| formula | functional | remark | electronic dielectric constant | static dielectric constant |
|---|---|---|---|---|
| melt-quenched amorphous Se$_{0.36}$Si$_{0.35}$Ge$_{0.29}$ | r2SCAN+rVV10 | a learned potential made the glass | 11.1 | 14.1 |